{"formula": "monoclinic Sc3Se2S2", "sg": "C2/m, No. 12", "case": "(100)-oriented surface, outermost layer half a plane of Sc, subsurface SeS", "xc": "r2SCAN meta-GGA", "average surface stress (f_xx + f_yy)/2 (positive in tension) [N/m]": -0.4}
{"formula": "ScTa2Al4", "sg": "I4/mmm", "xc": "r2SCAN meta-GGA", "compression modulus [GPa]": 132}
{"formula": "NiMnSc2O6", "sg": "P21/c", "xc": "r²SCAN+U", "theoretical energy gap [eV]": 2.14}
{"formula": "tetragonal PbCsCl2Br", "sg": "P4/mbm, No. 127", "case": "(101)-oriented surface, 9.4 Å film", "xc": "SCAN+rVV10", "CBM depth below vacuum [eV]": 2.70}
{"formula": "tetragonal NiCoHfSi2", "sg": "I-4m2, No. 119", "xc": "r²SCAN+rVV10", "electronic DOS in a window of about ±0.2 eV centered on the Fermi energy [states/eV per atom]": 0.375, "DOS spin polarization near E_F [%]": 4.55, "max. atomic spin moment m_s [μ_B]": 0.915}
{"formula": "cubic Zn7MgSe8", "sg": "F-43m, No. 216", "case": "selenium on the zinc site, site 4b at 0.5 0.5 0.5", "xc": "HSE06 hybrid DFT", "trap level E_t − E_v (-/2-) [eV]": 2.08, "trap depth E_c − E_t (-/2-) [eV]": 0.41}
{"formula": "α-Al2O3", "sg": "R-3c", "case": "Ga on Al's site next to interstitial O", "xc": "HSE06 hybrid DFT", "remark": "the host may rearrange around Ga_Al–O_i(+2)", "E_bind for Ga(Al)^{+} + O(i)^{+} -> (Ga(Al)-O(i))^{2+} (energy cost of separating the pair) [eV]": 0.15}
{"formula": "triclinic C6H8Ga2O4", "sg": "P-1, No. 2", "xc": "HSE06+BSE", "binding energy of the first direct exciton [eV]": 1.032, "photon energy of the first optically allowed exciton resonance [eV]": 3.475, "589 nm refractive index with excitonic contributions included": 1.959}
{"formula": "tetragonal CrCuF8", "sg": "I4/m, No. 87", "xc": "r²SCAN+U+rVV10", "theoretical smallest valence-to-conduction band separation at the same k-point [eV]": 1.04}
{"formula": "orthorhombic Mn4Ti3P4", "sg": "Immm, No. 71", "xc": "r2SCAN meta-GGA", "Ti 3d electron count per atom (filled states)": 3.0, "band center ε_3d − E_F of occupied Ti states [eV]": -2.30, "Mn 3d electron count per atom (filled states)": 5.9, "band center ε_3d − E_F of occupied Mn states [eV]": -2.43, "P 3p electron count per atom (filled states)": 3.8, "band center ε_3p − E_F of occupied P states [eV]": -4.93}
{"formula": "Fd-3m La2Zr2O7(110) on Im-3m Mo(110)", "xc": "r²SCAN+rVV10", "remark": "this method missed its lab check", "film electronic permittivity (out-of-plane)": 4.49}
{"formula": "BaCd2P2", "sg": "P-3m1", "case": "+1.5% biaxial strain in the (11-20) plane", "xc": "PET-OMAD-S (machine-learned potential)", "softest optical mode frequency at q = 0 (negative if unstable) [cm⁻¹]": 64.54}
{"formula": "(ZrO2)0.571(Bi2O3)0.143(WO3)0.286 glass", "xc": "r²SCAN+rVV10", "remark": "a learned potential made the glass", "volumetric mass density [g cm⁻³]": 6.40}
{"formula": "monoclinic WO3", "sg": "P2_1/c, No. 14", "case": "gallium replacing tungsten (site 1 of 2), 1 in 8", "xc": "r2SCAN meta-GGA", "total spin magnetic moment of the cell [μ_B]": 3, "max. atomic spin moment m_s [μ_B]": 0.665}
{"formula": "orthorhombic NiCo2", "sg": "Pnma, No. 62", "xc": "r2SCAN meta-GGA", "compression modulus [GPa]": 218}
{"formula": "NbFe2Pd", "sg": "P4/mmm", "xc": "r²SCAN with spin–orbit coupling", "spin-only magnetisation [T]": 0.60}
{"formula": "monoclinic TlVO2(SO4)·3H2O", "sg": "P2_1, No. 4", "case": "free holes", "xc": "r²SCAN with spin–orbit coupling", "remark": "The holes are so heavy that they may hop rather than move in bands, which the calculation assumes", "S (900 K, doping 1e+18 cm⁻³) [μV/K]": 798, "S (900 K, doping 1e+19 cm⁻³) [μV/K]": 599, "S (900 K, doping 1e+20 cm⁻³) [μV/K]": 400, "S (900 K, doping 1e+21 cm⁻³) [μV/K]": 196}
{"formula": "tetragonal In2Sc4O", "sg": "I4/mmm, No. 139", "xc": "r2SCAN meta-GGA", "Sc 3d electron count per atom (filled states)": 1.7, "band center ε_3d − E_F of occupied Sc states [eV]": -2.01, "In 5s electron count per atom (filled states)": 1.3, "band center ε_5s − E_F of occupied In states [eV]": -5.92, "In 5p electron count per atom (filled states)": 2.8, "band center ε_5p − E_F of occupied In states [eV]": -1.76}
{"formula": "hexagonal BiNa2K4P", "sg": "P-6m2, No. 187", "xc": "r²SCAN+rVV10", "average atomic basin volume of potassium from Bader analysis [Å^3]": 25.5, "average atomic basin volume of sodium from Bader analysis [Å^3]": 14.0, "average atomic basin volume of bismuth from Bader analysis [Å^3]": 78.4, "average atomic basin volume of phosphorus from Bader analysis [Å^3]": 65.1}
{"formula": "trigonal Nb2ZrC3", "sg": "P-3m1, No. 164", "xc": "r2SCAN meta-GGA", "crystal density [g cm⁻³]": 7.34, "energy relative to competing phases [meV atom⁻¹]": 5, "atomization energy per atom [eV per atom]": 7.68, "DOS at the Fermi level [per eV per atom]": 0.27}
{"formula": "P6422 TaSi2(10-11) on P-4m2 CdZnTe2(100) [zincblende (110)]", "xc": "r²SCAN+rVV10 with HSE06 band edges", "remark": "this method failed a lab check: a barrier's change between two metals on one substrate", "electron injection barrier [eV]": 0.47, "hole injection barrier [eV]": 1.06}
{"formula": "cubic Zn7Mo", "sg": "Fm-3m, No. 225", "xc": "r²SCAN, Reuss's bound at 300 K", "bulk modulus (Reuss bound) at room temperature calculated with r²SCAN [GPa]": 110.7}
{"formula": "cubic ZnAg2Zr", "sg": "F-43m, No. 216", "xc": "r2SCAN meta-GGA", "450 nm reflectance [%]": 47, "550 nm reflectance [%]": 48, "633 nm reflectance [%]": 45, "650 nm reflectance [%]": 46}
{"formula": "rhombohedral Al3WHf2", "sg": "R-3m, No. 166", "xc": "mBEEF", "average volume per atom [Å^3/atom]": 17.1}